Simulation summary

At the r2SCAN, against HSE06's band edges level, interstitial Cl in ZnCN2 [I-42d] shows an acceptor energy level EA measured from the top of the valence band of 1.62 eV and an ionisation energy of the defect's deepest level with respect to the closer band edge of 1.62 eV.

At the r2SCAN+rVV10 shifted to the HSE06 gap level, Ag3I2Cl [P3m1] shows a calculated excess of the optical onset over the energy gap of 0.05 eV, an E_onset (direct absorption, α = 10/μm) of 3.98 eV, a direct-transition absorption coefficient α(589 nm) of 0.00 per μm and a photovoltaic efficiency limit of a 0.5 μm film from direct optical transitions of 17.1 %.

According to r2SCAN meta-GGA, In2Ga11N8 [R3m] (NM calculation) has a volume per atom of 14 Å3/atom.

According to r2SCAN meta-GGA, CsBeF3 [Pnma] has a band-gap shift per unit pressure of 259 meV/GPa, a calculated volumetric deformation potential of the energy gap of -4.72 eV, a calculated logarithmic volume derivative of the minimum direct bandgap of -5.36 eV and a modulus of hydrostatic compression of 18.2 GPa.

According to WC, the (11-20) face of Sr2TeBr2 [P-3m1] (t_film = 7.1 Å) (remark: doubtful: it includes the strain energy of another functional's geometry) has a surface energy of 0.5 J m⁻².

At the r2SCAN meta-GGA level, BaAgAlSn2 [I-4m2] shows a first-neighbor distance r(Ag–Sn) of 2.82 Å, a first-neighbor distance r(Al–Sn) of 2.82 Å and a first-neighbor distance r(Ba–Sn) of 3.72 Å.

According to r2SCAN + SOC, calomel (HgCl) has a spin-splitting energy ΔE (VB) of 0.00 meV, a spin-splitting parameter α of the valence band of 0.00 eV Å, a spin splitting of the conduction band of 0.00 meV and a spin-splitting strength α in the conduction band of 0.00 eV Å.

According to r2SCAN with HSE06 band edges, interstitial O in clinoenstatite (MgSiO3) [P21/c] (remark: further charges may be stable) has a zero-phonon line for electron capture in charge state -1 of 3.50 eV and a photoluminescence linewidth at room temperature for recombination of a conduction-band electron with the defect in charge state -1 of 0.90 eV.